Simulation summary

Q: What does GGA-PBEsol give for NiWO4 [P2/c] (+2% biaxial strain in the (001) plane, other dimensions held) (remark: not the ground state)?
A: The lowest optical phonon frequency at Γ (imaginary shown as negative) is 90.42 cm⁻¹.

Q: What does r²SCAN give for SnCr2Na2S6 [C2/m]?
A: The volume is 20.4 Å³ per atom.

Q: What does GGA-PBE give for CsOH [Cmc2_1]?
A: The a is 4.448 Å, the unit-cell parameter b is 11.759 Å and the cell parameter along the c axis is 4.552 Å.

Task: estimate the r²SCAN result for Mg2Zr3Rh3 [P63/mcm] (remark: metallic, and in good metals electrons carry most of the heat).
Answer: bulk modulus divided by modulus of rigidity 3.52, compressional wave velocity 4.92 km/s, shear wave velocity 2.23 km/s, v_m 2.52 km/s, Debye temperature 285 K and κ_ph,min 0.76 W/(m·K)

Task: estimate the r2SCAN with HSE06 band edges result for a vacancy on the S sublattice (V_S) in ZnMg2Se2S [Cmc2_1] (Δμ at the growth limit of lowest defect ΔH_f).
Answer: formation energy ΔE_f with the Fermi level at the center of the bandgap 2.23 eV

Task: estimate the r2SCAN+rVV10 with HSE06 band edges result for the H interstitial (H_i) in Tl3BSe3 [P2_1/m].
Answer: ε(1+/1−) − E_v 0.34 eV and E_c − ε(1+/1−) 0.89 eV

Task: estimate the PET-MAD-S 1.6 (machine-learned potential) result for KLiCdS2 [P3m1].
Answer: enthalpy of formation -1.27 eV atom⁻¹

Q: What does PBEsol+DMFT give for MnPd2PtO6 [Cmmm] (+0.75% biaxial strain in the (001) plane)?
A: The largest screened d-shell local moment in the paramagnetic phase is 4.783 μ_B and the largest instantaneous d-shell magnetic moment is 4.807 μ_B.

Task: estimate the r2SCAN+U result for Li4VCl6F [R3m].
Answer: ab-plane hole mass 4.6 m_0 and hole effective mass along c 6.1 m_0

Task: estimate the r²SCAN result for AlNiCeSi3 [Cmcm].
Answer: enthalpy of formation -0.46 eV atom⁻¹

Q: What does HSE give for PtMgF6 [C2/m]?
A: The computed monolayer energy gap is 4.70 eV.

Q: What does r²SCAN give for L12 Pt3Cu [Pm-3m]?
A: The bare Drude plasma energy is 6.62 eV, the energy of the lowest-lying plasmon is 21.65 eV, the plasmonic FOM (−Re ε/Im ε) at 633 nm is 0.78, the percentage of solar radiation absorbed by an opaque slab is 22 %, the fraction of daylight transmitted by a 10-nm-thick film is 18 % and the average interband dielectric loss factor ε″ over the 800–2500 nm band is 62.

Q: What does r²SCAN give for Sr2Si2O5(OH)2·H2O [Fdd2] (temp. 300 K)?
A: The force from third-order IFCs as % of that from second-order IFCs at classical thermal displacements is 17 and the percent of lattice heat conduction due to interband phonon tunneling is 25.

Q: What does r²SCAN give for AuZr [P4/mmm]?
A: The enthalpy of formation is -0.52 eV atom⁻¹.

Q: What does r²SCAN give for Ni2LaSbP [P4/nmm]?
A: The closest Ni–P contact distance is 2.32 Å, the closest Ni–Sb contact distance is 2.52 Å and the closest La–P contact distance is 3.10 Å.

Q: What does r²SCAN give for Ag3PSe4 [Pmn21]?
A: The square root of the per-axis mean-square displacement (MSD) of Ag at 0 K is 0.057 Å, the square root of the per-axis mean-square displacement (MSD) of P at 0 K is 0.048 Å and the square root of the per-axis mean-square displacement (MSD) of Se at 0 K is 0.048 Å.

Q: What does r2SCAN+U give for KFe4(PO4)3 [P21/c]?
A: The total magnetic moment per atom is 0.40 Bohr magnetons per atom.

Q: What does r2SCAN+rVV10 give for cubic SiGe(110) on a cubic TiPtSn(110) substrate?
A: The work of separation is 2.41 J/m² and the minimum interfacial distance is 2.36 Å.

Q: What does r²SCAN give for a neutral Ga vacancy in GaCrO3 [R-3] (Ga-rich)?
A: The formation enthalpy is 6.23 eV.

Task: estimate the r2SCAN+SOC result for a (100)-oriented surface of Mn2LaSiN [Cmcm] (t_film = 3.8 Å) (remark: not the ground state).
Answer: DOS within ~0.2 eV of E_F 0.686 states/eV per atom, maximum site-projected spin moment 2.901 μ_B and max. abs. orbital moment on a single atom 0.011 μ_B

Q: What does GGA-PBEsol give for bixbyite Al2O3 [Ia-3]?
A: The total magnetic moment per atom is 0.00 Bohr magnetons per atom.

Q: What does r2SCAN+U give for Ti2LaSr3O8 [P1]?
A: The closest Ti–O contact distance is 1.93 Å, the closest La–O contact distance is 2.39 Å and the closest Sr–O contact distance is 2.42 Å.

Task: estimate the r²SCAN result for K2Cd(SeO4)2·2H2O [P-1].
Answer: m_h at 9° to the (001) plane normal 4.5 m_0, hole eff. mass (11° from a) 7.0 m_0 and m_h* (12° from b*) 20 m_0

Q: What does r²SCAN give for NiRh5Zn6 [Immm]?
A: The closest Ni–Zn contact distance is 2.54 Å and the closest Rh–Zn contact distance is 2.54 Å.

Task: estimate the r²SCAN result for LaYIn [P63/mmc].
Answer: La 5d electron count per atom (filled states) 2.2, E_F-referenced center of mass of the occupied La 5d partial DOS -1.25 eV, La 4f electron count per atom (filled states) 0.1, E_F-referenced center of mass of the occupied La 4f partial DOS -0.64 eV, Y 4d electron count per atom (filled states) 1.9 and E_F-referenced center of mass of the occupied Y 4d partial DOS -1.20 eV

When YKF4 (trigonal, P31) is measured, the density is 3.49 g/cm³ (300 K).
Task: estimate the r²SCAN result for YKF4 [P3_1].
Answer: energy above the convex hull 14 meV atom⁻¹, cohesive energy (E_coh) 5.42 eV atom⁻¹ and ρ_calc 3.50 g/cm3

Q: What does r2SCAN+rVV10 with HSE06 band edges give for a Se-on-Si antisite (Se_Si) in SiSe2 [P2_1/c] (4e (0.12, 0.06, 0.12)) (remark: further charges may be stable)?
A: The ZPL for capture of a valence-band hole (initial charge state -1) is 2.01 eV, the relaxation energy E_rel (hole capture, initial charge -1) is 0.76 eV, the mean phonon energy E_ph for capture of a hole by the -1 charge state is 17 meV, the lower limit of the Huang-Rhys parameter for hole capture at q = -1 is 44.9, the classical barrier height E_b for nonradiative h⁺ capture at q = -1 is 0.52 eV and the emission maximum assuming radiative hole capture by a center of charge -1 is 1.25 eV.

Q: What does HSE give for Dy5C2Br9 [P2_1/c] (remark: 4f levels left out)?
A: The computed E_g (direct) is 1.35 eV.

Q: What does r²SCAN give for a (110)-oriented surface of Ga4Co5Mn [P4/mmm]?
A: The work function is 4.85 eV.

Q: What does r2SCAN+U give for K2Cu2TeO6 [C2/m]?
A: The energy above the convex hull is 0.0 meV atom⁻¹, the ρ_calc is 4.55 g/cm3 and the spin-orbit-corrected formation energy per atom is -1.337 eV atom⁻¹.

Task: estimate the r2SCAN+rVV10 with HSE06 band edges result for the tetragonal InGaP2(100) [zincblende (110)]/antifluorite K2Te(110) heterojunction.
Answer: valence band offset E_v(InGaP2) − E_v(K2Te) 0.81 eV and conduction band offset E_c(InGaP2) − E_c(K2Te) -0.19 eV

Task: estimate the r²SCAN result for Al8Ga3La3 [Immm].
Answer: maximum ρλ over the transport axes 26.0 ×10⁻¹⁶ Ω m²